Computed values

tetragonal LaAuSb2 (I4/mmm) by r2SCAN+rVV10 => ε2^inter(3 eV) 16, ε2^inter(5 eV) 6.8